r2SCAN+U predicts that Fe4DyBaO7 (P2_1, #4) has a nearest-neighbour Fe–O distance of 1.88 Å, a nearest-neighbour Dy–O distance of 2.24 Å and a nearest-neighbour Ba–O distance of 2.71 Å.

HSE06 hybrid DFT gives NaCuI3O9 (P-1, #2) a calculated bandgap of 3.66 eV.

HSE06 with spin–orbit coupling gives hole-type charge carriers in Sr3Se2S (Immm, #71) an absolute Seebeck coefficient S(T = 900 K) at doping level N = 1e+18 cm⁻³ of 667 μV/K, an absolute Seebeck coefficient S(T = 900 K) at doping level N = 1e+19 cm⁻³ of 470 μV/K, an absolute Seebeck coefficient S(T = 900 K) at doping level N = 1e+20 cm⁻³ of 278 μV/K and an absolute Seebeck coefficient S(T = 900 K) at doping level N = 1e+21 cm⁻³ of 124 μV/K.

r2SCAN meta-GGA predicts that BiIn2SbSe4 (P2/m, #10) (remark: without LO-TO splitting) has a highest optical phonon frequency at Γ of 137 cm-1.

r2SCAN meta-GGA predicts that Ga3Pt5 (Cmmm, #65) has a free-carrier plasma energy without interband screening of 4.84 eV, a minimum unscreened ħω_p over polarizations of 3.43 eV, a solar absorptivity of the opaque material of 44 %, a luminous transmittance T_lum for a 10 nm thin film of 20 % and an absorptive part ε2 of the interband dielectric function averaged from 800 to 2500 nm of 25.

r2SCAN meta-GGA predicts that MgCuRb2F6 (P4/mmm, #123) has a volume per atom of 13.5 Å³ per atom.

r2SCAN meta-GGA gives SnY3LaSb3 (Pm-3m, #221) a mass per unit volume of 5.87 g cm⁻³, a signed distance to the hull of all other phases (positive above) of 91 meV atom⁻¹, a cohesion energy of 4.60 eV atom⁻¹ and a total density of states (TDOS) at EF of 0.33 per eV per atom.

r2SCAN+rVV10 shifted to the HSE06 gap predicts that InKAs (C2/m, #12) has a n (E ∥ c, λ = 589 nm) of 3.18, a refractive index nb at 589 nm of 3.59 and a refractive index at 589 nm normal to the bc plane of 3.75.